Simulation summary

CrAu4 [C2/m] | CHGNet 0.3.0 (machine-learned potential) | conventional cell volume 174.9 Å³ | number of atoms in the cell 10 | volume per atom 17.49 Å³
KAl6 [Pm-3m] | N12 | cell volume 235.1 Å³ | number of atoms in the cell 7 | volume per atom 33.58 Å³
BiTaO4 [P-1] | r2SCAN | unit cell volume (Z = 4) 326.7 Å³
La₄PSe₃ [I4/mmm] | PBEsol | unit cell volume 433.7 Å³ | number of formula units Z 2 | volume per atom 27.10 Å³
Zn₆Mg₇TlTe₇Se₇ [R3] | r2SCAN | unit cell volume (hexagonal axes) 2395 Å³ | number of atoms in the cell 84 | volume per atom 28.51 Å³
alpha-NbO2 [I41/a] | rev-vdW-DF2 | cell volume V (96 atoms) 1133 Å³
Se₂S [P2₁] | PET-OMAD-S+D3(BJ) (machine-learned potential) (remark: doubtful: it relaxed to a cell whose proportions differ from the given one's by over 8%) | volume of the conventional unit cell (6 atoms) 129.1 Å³ | volume per atom 21.51 Å³
ZrZnN₂ [R3̄m] | r2SCAN+D4 | unit-cell volume (hexagonal axes) 295.2 Å³ | number of formula units Z 6
InGa2AlO6 [Cm] | MACE-MPA-0 (machine-learned potential) | unit cell volume 231.3 Å³ | number of atoms in the cell 20
ZnGe₅P₂ [P4̄m2] | r2SCAN | volume of the unit cell (Z = 1) 171.2 Å³
Mo₃LiSe₆ [P3̄m1] | GFN1-xTB (tight binding) (remark: doubtful: it relaxed to a cell whose proportions differ from the given one's by over 8%) | unit cell volume (Z = 1) 185.9 Å³
CoScC [P4₂/mmc] | r2SCAN | cell volume (6 atoms) 78.12 Å³
V2O3H(OH)2 [C2/m] | r2SCAN | unit-cell volume (20 atoms) 168.6 Å³ | volume per atom 8.430 Å³
MgNiGeO4 [Imma] | r2SCAN+U | cell volume V 280.0 Å³ | number of formula units Z 4 | volume per atom 10.00 Å³
MgBa₂S₂Br₂ [I4/mmm] | MS-PBEl | conventional cell volume (Z = 2) 424.8 Å³
Al₂GaB₃N₆ [Amm2] | LDA | unit-cell volume (Z = 2) 265.0 Å³
GaIn₈Mo₂ [P4/mmm] | r2SCAN | conventional cell volume 267.0 Å³ | number of atoms in the cell 11
Ca3Ni2Ga3 [C2/m] | MACE-MPA-0 (machine-learned potential) | volume of the unit cell (16 atoms) 350.6 Å³
HfZr3Se8 [C2/c] | MACE-MPA-0+D3(BJ) (machine-learned potential) | cell volume V 1108 Å³ | number of atoms in the cell 48
CaPt2O6 [P-31m] | r2SCAN | unit cell volume (9 atoms) 116.2 Å³
sodium oxide [Fd3̄m] | PBEsol | unit cell volume (Z = 8) 982.1 Å³
GaAl₂Cd₃Ir₆ [Cmmm] | r2SCAN | unit cell volume (24 atoms) 360.8 Å³
indium niobate [P2/c] | r2SCAN | unit cell volume (12 atoms) 145.1 Å³
chalcopyrite magnesium germanium phosphide | r2SCAN | cell volume (Z = 4) 351.8 Å³ | volume per atom 21.99 Å³
rutile-type manganese(II) fluoride | PBE | volume of the conventional unit cell 81.63 Å³ | number of formula units Z 2
HgGe₂Sn₂Te₅ [Imm2] | HSE06 | unit-cell volume 583.9 Å³ | number of formula units Z 2 | volume per atom 29.19 Å³
Na2Ga2SSe3 [P3m1] | PBE+D3(BJ) | unit cell volume (8 atoms) 202.2 Å³
WSSe [P-3m1] | PET-MAD-S 1.6+D3(BJ) (machine-learned potential) | unit cell volume (Z = 2) 116.0 Å³
hcp lanthanum | AM05 | cell volume V (2 atoms) 71.63 Å³
ScPtAl [P63/mmc] | r2SCAN | unit cell volume 102.5 Å³ | number of atoms in the cell 6 | volume per atom 17.08 Å³
Al₄GaP₄As [Imm2] | PET-OMat-S (machine-learned potential) | unit cell volume (20 atoms) 427.6 Å³
Zr3NiO [Cmcm] | r2SCAN | volume of the conventional unit cell (Z = 4) 320.8 Å³